Simulation summary

PET-OMat-S (machine-learned potential) gives Fe3PtPd4 in Pmmm (remark: without LO-TO splitting) a maximum zone-center phonon frequency (no LO-TO splitting) of 244 1/cm.

DFT-PBEsol predicts that Rh3AgCu2Al2 in Pmmm (remark: without LO-TO splitting) has a maximum zone-center phonon frequency (no LO-TO splitting) of 363 1/cm.

WC gives YAgF4 in P4/mmm (remark: without LO-TO splitting) a maximum zone-center phonon frequency (no LO-TO splitting) of 414 1/cm.

r2SCAN+U gives CaLaFeMoO6 in Pc (remark: without LO-TO splitting) a maximum zone-center phonon frequency (no LO-TO splitting) of 710 1/cm.